{"compound": "IrRu", "space_group": "C2/m, monoclinic", "method": "r²SCAN+SOC", "remark": "doubtful: it includes the strain energy of another functional's geometry", "energy of mixing from Ru and Ir in the P63/mmc structure [meV/atom]": -87.05}